DFT results

Crystal & Symmetry & Theory & Result \\
\hline
orthorhombic Zr-Ti-Ir compound ZrTi5Ir6 & Immm & r2SCAN & volume of the unit cell (Z = 2) 367.0 Å³ \\
monoclinic Co-Pt-Cu compound Co2PtCu8 & C2/m & PET-OMat-S (machine-learned potential) & volume of the unit cell (Z = 2) 265.9 Å³ \\
tetragonal Hf-Co-Cu compound Hf3Co2Cu & P4/mmm & PBEsol & volume of the conventional unit cell (6 atoms) 92.83 Å³ \\
tetragonal lead scandium oxide (Pb2Sc2O5) & P4/mmm & mBEEF & conventional cell volume (9 atoms) 135.3 Å³ \\
hexagonal calcium nickel oxide (CaNi3O6) & P63/m & r2SCAN+U+rVV10 & unit cell volume 231.2 Å³; number of atoms in the cell 20 \\
hexagonal yttrium cobalt germanide (YCoGe) & P-62m & r2SCAN & cell volume (9 atoms) 164.6 Å³ \\
KLaRu2O6 & R32 & r2SCAN & cell volume (hexagonal axes) 363.0 Å³; number of atoms in the cell 30 \\
orthorhombic barium gallium rhodium oxide (Ba5GaRh2O11) & Pnma & r2SCAN & conventional cell volume 1218 Å³; number of formula units Z 4 \\
hexagonal hafnium diboride & - & PW91 & unit-cell volume 29.96 Å³; number of formula units Z 1; volume per atom 9.986 Å³ \\
triclinic Sr2Ba4Se3Te3 & P-1 & PBEsol & volume of the unit cell 438.0 Å³; number of atoms in the cell 12 \\
BiSb2Te3 & P-3m1 & r2SCAN+rVV10 & unit cell volume 401.0 Å³; number of atoms in the cell 12; volume per atom 33.42 Å³ \\
orthorhombic niobium tungsten vanadium germanide (NbWV2Ge8) & Pmmm & AM05 & unit cell volume (Z = 1) 179.2 Å³; volume per atom 14.94 Å³ \\
monoclinic barium magnesium gallium oxide (Ba7MgGa32O56) & C2 & r2SCAN & cell volume (Z = 2) 2815 Å³ \\
tetragonal silver gallium disulfide & - & LDA & unit cell volume (Z = 4) 325.1 Å³ \\
tetragonal gallium scandium nitride (GaScN2) & P4/mmm & MACE-MPA-0 (machine-learned potential) & conventional cell volume 43.27 Å³; number of formula units Z 1 \\
Ti2B2O & P-6m2 & r2SCAN & unit-cell volume 45.30 Å³; number of atoms in the cell 5 \\
orthorhombic Fe-Co-Pt-Rh compound Fe2CoPt3Rh2 & Pmm2 & SevenNet-0 (machine-learned potential) & cell volume 110.3 Å³; number of atoms in the cell 8 \\
rhombohedral C7Si & R3m & PET-OMat-S (machine-learned potential) & unit-cell volume (hexagonal axes) 164.1 Å³; number of formula units Z 3 \\
Fr3AuS2 & R-3c & r2SCAN+rVV10 & volume of the conventional unit cell (hexagonal axes) 1482 Å³; number of atoms in the cell 36 \\
orthorhombic Cd3SnTeSe3 & Fmm2 & BEEF-vdW & conventional cell volume 854.5 Å³; number of formula units Z 4; volume per atom 26.70 Å³ \\
tetragonal rubidium gold bromide (RbAuBr2) & I4/mcm & r2SCAN & cell volume (16 atoms) 562.6 Å³ \\
Ge3TeS2 & P3m1 & vdW-DF3-opt2 & cell volume V 135.5 Å³; number of atoms in the cell 6; volume per atom 22.58 Å³ \\
Cd4S3Se & Amm2 & HSE06 & unit-cell volume 421.3 Å³; number of formula units Z 2 \\
monoclinic Zr-Pd-Ga compound ZrPdGa & Cm & HISS & volume of the unit cell (Z = 2) 102.1 Å³ \\
Fe4Co3Ga & Im-3m & r2SCAN & unit cell volume (Z = 2) 189.8 Å³ \\
cubic nickel ruthenium germanide (Ni2RuGe) & Fm-3m & PBE & volume of the conventional unit cell (16 atoms) 200.5 Å³; volume per atom 12.53 Å³ \\
orthorhombic W-Al-Rh compound W2AlRh & Pmm2 & r2SCAN & cell volume 59.95 Å³; number of atoms in the cell 4; volume per atom 14.99 Å³ \\
GdScO3 & Pnma & PET-OMat-S (machine-learned potential) & conventional cell volume (Z = 4) 255.9 Å³ \\
rhombohedral KHBr2 & R-3m & r2SCAN & conventional cell volume (hexagonal axes, 12 atoms) 437.1 Å³ \\
trigonal magnesium palladium antimonide (Mg2Pd3Sb) & P-3m1 & r2SCAN & unit cell volume (Z = 1) 99.42 Å³ \\
Ca2AgN & Cmcm & PBEsol & unit-cell volume (16 atoms) 314.7 Å³ \\
cubic magnesium monoxide & Fm-3m & optB88-vdW & conventional cell volume 77.43 Å³; number of formula units Z 4 \\